DFT results

Q: What does r2SCAN give for orthorhombic MgZn₃O₄ (Pmn2₁)?
A: The Pugh ratio (K/G) is 3.26, the longitudinal wave velocity is 6.35 km/s, the transverse wave speed cT is 2.96 km/s, the mean sound speed is 3.33 km/s, the ΘD is 436 K and the minimum lattice thermal conductivity is 1.3 W m⁻¹ K⁻¹.

Q: What does r2SCAN+SOC give for hole carriers in B20 PtGa (remark: The undoped crystal's own electrons and holes change the coefficient by 10 μV/K or more up to 10²¹ per cm³ at 300 K, up to 10²¹ at 600 K and up to 10²¹ at 900 K, and the second set's often at heavier doping and lower temperature too. Those values hang on the overlap, and on giving electrons and holes the same relaxation time. HSE06 gives these bands no gap)?
A: The absolute Seebeck coefficient S(T = 900 K) at doping level N = 1e+18 cm⁻³ is 36 μV K⁻¹, the absolute Seebeck coefficient S(T = 900 K) at doping level N = 1e+19 cm⁻³ is 36 μV K⁻¹, the absolute Seebeck coefficient S(T = 900 K) at doping level N = 1e+20 cm⁻³ is 36 μV K⁻¹ and the absolute Seebeck coefficient S(T = 900 K) at doping level N = 1e+21 cm⁻³ is 40 μV K⁻¹.

Task: estimate the r2SCAN result for rhombohedral CaMg₂Au₂Ga₂ (R3̄m).
Answer: interband contribution to ε2 at 0.5 eV 38, interband contribution to ε2 at 0.75 eV 45, interband contribution to ε2 at 1 eV 32, interband contribution to ε2 at 1.25 eV 22, interband contribution to ε2 at 1.5 eV 14 and interband contribution to ε2 at 2 eV 6.1

Q: What does HSE12s give for cubic LiPdP (F4̄3m)?
A: The frequency of the lowest Γ-point optical mode (negative values denote imaginary frequencies) is 214.6 cm^-1.

Q: What does HSE06+SOC give for hole carriers in orthorhombic SrMgO₂ (Pnma)?
A: The absolute Seebeck coefficient S(T = 600 K) at doping level N = 1e+18 cm⁻³ is 792 μV K⁻¹, the absolute Seebeck coefficient S(T = 600 K) at doping level N = 1e+19 cm⁻³ is 594 μV K⁻¹, the absolute Seebeck coefficient S(T = 600 K) at doping level N = 1e+20 cm⁻³ is 395 μV K⁻¹ and the absolute Seebeck coefficient S(T = 600 K) at doping level N = 1e+21 cm⁻³ is 200 μV K⁻¹.

Q: What does r2SCAN give for tetragonal Pd₆AuZn (P4/mmm)?
A: The L* value is 83, the CIELAB a* is 1, the b* coordinate in CIELAB colour space is 2 and the CIELAB chroma C* is 3.

Q: What does r2SCAN+rVV10 give for triclinic C₁₄H₂₃NOSi (P1̄)?
A: The number of electrons in occupied 2p states per N atom is 3.5, the centroid of the occupied N 2p PDOS (E_VBM = 0) is -2.67 eV, the number of electrons in occupied 1s states per H atom is 0.7, the centroid of the occupied H 1s PDOS (E_VBM = 0) is -4.56 eV, the number of electrons in occupied 3p states per Si atom is 1.6 and the centroid of the occupied Si 3p PDOS (E_VBM = 0) is -4.27 eV.

Q: What does vdW-DF-cx give for an atomically thin sheet of monoclinic Ti₂Sn₃S₆Se₄ (C2/m) (layer number N = 1)?
A: The N(E) within ~0.2 eV of EF is 0.172 states/eV per atom.

Task: estimate the r2SCAN result for monoclinic FePt₇Cu₄ (C2/m).
Answer: net magnetization 0.40 μB/atom

Task: estimate the PBEsol result for Mg2ZnAl2 (P2/m) (remark: without LO-TO splitting).
Answer: highest Γ-point phonon frequency 324 cm^-1

Task: estimate the MS-PBEl result for ZnSnBi2 (I-42d) (remark: doubtful: it includes the strain energy of another functional's geometry).
Answer: ΔEf 0.08 eV per atom

Task: estimate the r2SCAN+U+rVV10 result for CsSnVBr6 (P312).
Answer: Br quadrupolar coupling magnitude 157 MHz and Br NQR frequency ν_NQR (highest line) 85.6 MHz

Task: estimate the HSE06 result for monoclinic Sn₂MgO₃ (P2₁/m).
Answer: computed band gap 1.44 eV

Task: estimate the HSE06 result for trigonal NaMgNpBr₆ (P3̄1c).
Answer: computed lowest direct bandgap 3.78 eV

Q: What does PBEsol give for hexagonal Ni₃Fe (P6₃/mmc)?
A: The cell parameter a is 4.936 Å, the c lattice constant is 4.011 Å, the D_calc is 9.101 g/cm3 and the average nearest-neighbour interatomic distance is 2.457 Å.

Task: estimate the r2SCAN result for tetragonal YMg₂Sn₂ (P4/mmm).
Answer: width of the photon-energy range with hyperbolic dispersion 0.00 eV and average imaginary part of the interband relative permittivity (800–2500 nm) 27

Task: estimate the r2SCAN with HSE06 band edges result for a Sm atom occupying a Mg lattice site in Nb2Mg3O8 (Cmce, No. 64) (Wyckoff 8e, x = 0.25, y = 0.13, z = 0.25) (remark: further charges may be stable).
Answer: zero-phonon line for hole capture in charge state 0 4.81 eV, Franck–Condon shift for hole capture at charge 0 1.14 eV, average phonon energy for hole capture in charge state 0 62 meV, lower limit on the Huang–Rhys factor for hole capture by a center of charge 0 18.5, ΔEb (classical, nonradiative hole capture, q = 0) 2.97 eV and emission peak energy for radiative hole capture in charge state 0 3.68 eV

Q: What does r2SCAN+rVV10 give for tetragonal Ca₄La₂Sb₃O₂ (I4/mmm) (remark: metallic, and in good metals electrons carry most of the heat)?
A: The Pugh ratio (K/G) is 1.60, the longitudinal wave velocity is 4.73 km/s, the transverse wave speed cT is 2.76 km/s, the mean sound speed is 3.07 km/s, the ΘD is 309 K and the minimum lattice thermal conductivity is 0.65 W m⁻¹ K⁻¹.

Task: estimate the PBEsol result for an As-on-P substitution (As_P) (next to 2 Pd and 2 Si) in orthorhombic PdSi₂P₃ (Imm2) (1-in-15 replacement).
Answer: substitution energy E_sub 0.37 eV

Task: estimate the HSE06+SOC result for hole carriers in tetragonal LaTaS₄ (I4₁/amd).
Answer: (PF/τ)_max (300 K) 10 ×10¹⁰ W/(m K² s), (PF/τ)_max (600 K) 21 ×10¹⁰ W/(m K² s) and (PF/τ)_max (900 K) 31 ×10¹⁰ W/(m K² s)

Q: What does HSE06+D3 give for an atomically thin sheet of monoclinic Mo₃S₅Te (Cm) (layer number N = 1)?
A: The cleavage energy is 0.35 J/m2.

Task: estimate the r2SCAN+D3(BJ) result for an atomically thin sheet of trigonal CdAt₂ (P3̄m1) (3L).
Answer: cleavage energy 0.22 J/m2

Q: What does r2SCAN give for orthorhombic Ir₂NiCoAl₄ (Cmmm)?
A: The room-temperature resistivity is 12.1 μΩ-cm.

Task: estimate the r2SCAN result for Ge3O4 (Pbam).
Answer: ΔEf -1.39 eV per atom